Calculations on Pd4V3 (P6/mmm, #191) with r²SCAN yield a conventional cell volume of 98.49 Å³ and a number of atoms in the cell of 7. With PET-OMat-S (machine-learned potential), we obtain for CdCaSrBa2 (P4/mmm, #123) a conventional cell volume of 274.9 Å³ and a number of formula units Z of 1. With HISS, we obtain for Cu2O (red copper oxide) (Pn-3m, #224) a conventional cell volume of 77.99 Å³, a number of formula units Z of 2 and a volume per atom of 13.00 Å³. With MACE-MPA-0 (machine-learned potential), we obtain for Li6SbAs (Amm2, #38) a conventional cell volume (48 atoms) of 863.8 Å³. With PET-OMat-S (machine-learned potential), we obtain for Na2S3 (disodium trisulfide) (Cmc21, #36) a conventional cell volume (20 atoms) of 438.9 Å³ and a volume per atom of 21.95 Å³. Calculations on Li3NbO4 (trilithium niobate) (I-43m, #217) with r²SCAN+rVV10 yield a conventional cell volume (Z = 8) of 585.6 Å³. With r²SCAN, we obtain for CsGeN (P4/nmm) a conventional cell volume of 201.8 Å³, a number of atoms in the cell of 6 and a volume per atom of 33.64 Å³. Calculations on TiCa2GeO6 (R3, #146) with MACE-MPA-0 (machine-learned potential) yield a conventional cell volume (hexagonal axes) of 367.0 Å³, a number of formula units Z of 3 and a volume per atom of 12.23 Å³. Calculations on LiCrTiO4 (lithium chromium titanium oxide) (Pmc21, #26) with r²SCAN+U yield a conventional cell volume of 139.6 Å³, a number of formula units Z of 2 and a volume per atom of 9.970 Å³. With revPBE+D3, we obtain for L12 Rh3Ti a conventional cell volume of 54.28 Å³ and a number of formula units Z of 1. With PET-OMat-S (machine-learned potential), we obtain for TaNaO2S (P4/mmm, #123) a conventional cell volume (Z = 1) of 77.94 Å³. Calculations on Pd3Al5 (R-3m) with r²SCAN yield a conventional cell volume (hexagonal axes) of 393.8 Å³ and a number of formula units Z of 3. With PBE+D3(BJ), we obtain for AlInSe2 (Cm, #8) a conventional cell volume (24 atoms) of 572.6 Å³ and a volume per atom of 23.86 Å³. With MACE-MPA-0 (machine-learned potential), we obtain for TaNb5S6 (P-31m) a conventional cell volume of 188.8 Å³, a number of atoms in the cell of 12 and a volume per atom of 15.73 Å³. Calculations on fluorite-type lanthanum dihydride (Fm-3m, #225) with HISS yield a conventional cell volume (Z = 4) of 180.8 Å³. With PBE, we obtain for Co6ScGe6 (P6/mmm, #191) a conventional cell volume of 171.9 Å³, a number of atoms in the cell of 13 and a volume per atom of 13.22 Å³. With PBEsol, we obtain for ZnCdMg2S4 (Pm, #6) a conventional cell volume of 177.6 Å³, a number of formula units Z of 1 and a volume per atom of 22.20 Å³. Calculations on Mo3Nb (P2/m, #10) with PBEsol yield a conventional cell volume (Z = 1) of 63.15 Å³ and a volume per atom of 15.79 Å³. Calculations on half-Heusler AlLiGe with LDA yield a conventional cell volume of 207.5 Å³ and a number of formula units Z of 4. Calculations on Sc2LaAl9 (R-3m) with LDA yield a conventional cell volume (hexagonal axes, 36 atoms) of 655.0 Å³ and a volume per atom of 18.19 Å³. Calculations on Cu4O(AsO4)2 (P-1) with r²SCAN+U yield a conventional cell volume of 362.4 Å³, a number of formula units Z of 2 and a volume per atom of 12.08 Å³. Calculations on SnCo2Se4 (P-42m, #111) with r²SCAN yield a conventional cell volume of 172.5 Å³ and a number of formula units Z of 1. With PBEsol, we obtain for MoLaN3 (P21/m, #11) a conventional cell volume of 165.1 Å³ and a number of formula units Z of 2. With r²SCAN, we obtain for Ga2Al4CrV4SiO24 (P1) a conventional cell volume of 421.9 Å³ and a number of atoms in the cell of 36. With PBEsol, we obtain for Fe2CoPd3Ni2 (R3m) a conventional cell volume (hexagonal axes, 24 atoms) of 298.4 Å³ and a volume per atom of 12.43 Å³. Calculations on LaTaO4 (lanthanum orthotantalate) (R-3m, #166) with PBE yield a conventional cell volume (hexagonal axes) of 226.3 Å³ and a number of atoms in the cell of 18. Calculations on LaScIn2 (P4/mmm) with r²SCAN yield a conventional cell volume (4 atoms) of 105.8 Å³. With r²SCAN+rVV10, we obtain for Y3CTe (Pm-3m, #221) a conventional cell volume of 114.9 Å³ and a number of formula units Z of 1. With r²SCAN, we obtain for Ag3Mg2Ca (P4/mmm, #123) a conventional cell volume of 122.0 Å³ and a number of atoms in the cell of 6. With r²SCAN+rVV10, we obtain for Tl2GeCl2F4 (C2/m, #12) a conventional cell volume (18 atoms) of 342.5 Å³. Calculations on RhHfLa (Pnma, #62) with r²SCAN+rVV10 yield a conventional cell volume (12 atoms) of 281.2 Å³. Calculations on CsNaB2F8 (R-3, #148) with r²SCAN yield a conventional cell volume (hexagonal axes) of 548.6 Å³, a number of formula units Z of 3 and a volume per atom of 15.24 Å³.